Simulation summary

With PBEsol, we obtain for Ba3MoN3 in Cmcm, #63 a volume of the conventional unit cell of 603.1 Å³, a number of atoms in the cell of 28 and a volume per atom of 21.54 Å³.
With r²SCAN, we obtain for Y2Au15In2 in R-3m a volume of the conventional unit cell (hexagonal axes) of 1138 Å³ and a number of formula units Z of 3.